First-principles data

Ag3UI2Cl6 (C2/m) by r2SCAN+U => volume 30.5 Å³/atom
Sn$_{4}$(C$_{2}$O$_{4}$)(PO$_{4}$)$_{2}$ (P2$_{1}$/c) by r2SCAN => volume 15.5 Å³/atom